Simulation summary

We ran r²SCAN+U on NaFeO2 (space group I-42d) and found that its K_0 is 73 GPa.
When InSb2Se (space group C2/m) is calculated with r²SCAN+rVV10, the elastic constant C46 is -0.4 GPa.
We ran r²SCAN on C2Si3 (space group Imma) (pressure: 1.5 GPa) and found that its volume per atom is 12 A^3/atom.
We ran r²SCAN+rVV10 shifted to the HSE06 gap on SrCaPb2Br8 (space group P2/m) and found that its refractive index (589 nm, 36° from c) is 2.01, its n(589 nm) at 36° from the a axis is 2.03 and its b-axis refractive index at 589 nm is 2.06.